Simulation summary

* monoclinic Sc<sub>2</sub>Ge<sub>2</sub>S<sub>7</sub> (space group No. 12): CAM-B3LYP computed band gap 4.1 eV
* RbK2Cu3As2 (space group R-3m, #166): DD-RSH-CAM computed band gap 2.6 eV
* MgZrF6 (space group P4/mmm): HSE computed band gap 1.8 eV
* monoclinic Ca<sub>2</sub>MnAsO<sub>6</sub> (space group No. 11): HSE computed band gap 2.8 eV
* Os2Sb2TeS (space group P-1), -3.6% uniaxial strain along [010], other dimensions held: HSEsol computed band gap 1.3 eV
* C16H16ClNO3S (space group P21): HSE computed band gap 4.2 eV
* tetragonal Lu<sub>2</sub>AsPO<sub>8</sub> (space group No. 119): HSE computed band gap 6.3 eV
* Mn4GaAl3 (space group Pmmm): r²SCAN computed band gap 0.0 eV
* orthorhombic LiCu<sub>2</sub>Sn (space group No. 59): r²SCAN computed band gap 0.0 eV
* orthorhombic In<sub>4</sub>GaPAs<sub>4</sub> (space group No. 44), [010] axis strained uniaxially by -2.4%: GGA-PBEsol computed band gap 0.0 eV
* rhombohedral BaNiLiGa (space group No. 160): HSE computed band gap 0.0 eV
* monoclinic InRuO<sub>4</sub> (space group No. 13): HSE computed band gap 2.2 eV
* BiSO3F (space group P21/m): WC computed band gap 3.0 eV
* tetragonal Cs<sub>2</sub>PtF<sub>4</sub>Cl<sub>2</sub> (space group No. 139), [001] axis strained uniaxially by -1%: DFT-LDA computed band gap 1.8 eV
* tetragonal Ti<sub>2</sub>ZnSn (space group No. 123): HSEsol computed band gap 0.0 eV
* CuAu-ordered CuInS<sub>2</sub> (space group No. 115), +1.6% biaxial (001) strain at constant perpendicular cell length: DFT-LDA computed band gap 0.0 eV [experiment: unstrained CuInS2 (phase not stated): band gap = 1.55 eV (77 K)]